Calculated properties

When SnRuS [P21/c] is calculated with r²SCAN, the shear modulus μ is 52.9 GPa, the elastic modulus (E) is 139 GPa, the Poisson's coefficient ν is 0.31, the ρ is 7.38 g/cm^3, the bulk modulus B is 122 GPa and the universal anisotropy index A^U is 0.56.
When rhombohedral GeBi2SeTe3 [R3m, rhombohedral] is calculated with r2SCAN+rVV10, the ρ is 7.233 g/cm^3, the nearest-neighbor distance averaged over all atoms is 2.958 angstrom, the unit cell dimension a is 4.265 angstrom, the c is 41.65 angstrom and the mean bond length between the Bi site and its 6 nearest neighbours is 3.099 angstrom.
We ran HSE06+BSE on Li6PO5F [F-43m] and found that its EB of the lowest-lying direct exciton is 1.647 eV, its energy of the first bright exciton is 5.540 eV and its refractive index at 589 nm including excitonic effects is 1.623.
We ran r²SCAN on Ba2IrNiZn6 [R-3m] and found that its formation enthalpy is -0.3 eV/atom.
When iron at the rhodium position (Fe_{Rh}) in rhombohedral Hf2RhAl3 [R-3m, rhombohedral] (on 1 of 4 sublattice sites) is calculated with r²SCAN, the ΔE_sub is 1.8 eV.
When a PdSe2/WSeTe van der Waals heterostructure is calculated with r2SCAN+rVV10 with HSE06 band edges, the conduction band step from WSeTe to PdSe2 is -0.418 eV.
When triclinic C15H17F2NO [P-1, triclinic] is calculated with r2SCAN + SOC, the valence-band spin splitting is 0.00 meV, the k-linear spin-splitting coefficient of the valence band is 0.00 eV Å, the CB spin splitting is 0.00 meV and the conduction-band spin-splitting constant α is 0.00 eV Å.
We ran HSE06 + SOC on conduction electrons in monoclinic CaSn5Se6 [C2/m, monoclinic] and found that its S at carrier concentration 1e+18 cm⁻³ and T = 900 K is -46 μV K⁻¹, its S at carrier concentration 1e+19 cm⁻³ and T = 900 K is -284 μV K⁻¹, its S at carrier concentration 1e+20 cm⁻³ and T = 900 K is -197 μV K⁻¹ and its S at carrier concentration 1e+21 cm⁻³ and T = 900 K is -69 μV K⁻¹.
We ran r²SCAN on Mg3Ta2O8 [Cmce] and found that its εs is 8.
When trigonal Zr3Te2S4 [P3m1, trigonal] is calculated with r2SCAN+rVV10, the optical reflectivity R at 450 nm is 30 %, the optical reflectivity R at 550 nm is 28 %, the optical reflectivity R at 633 nm is 33 % and the optical reflectivity R at 650 nm is 36 %.
When BaAl2Ge2 [I4/mmm] is calculated with PBEsol, the net spin moment is 0.0 μB/atom.
We ran MACE-MPA-0 (machine-learned potential) on tetragonal Mg3Ge2 [P43212, tetragonal] (remark: doubtful: it relaxed to a cell whose proportions differ from the given one's by over 8%) and found that its bulk modulus is 44 GPa.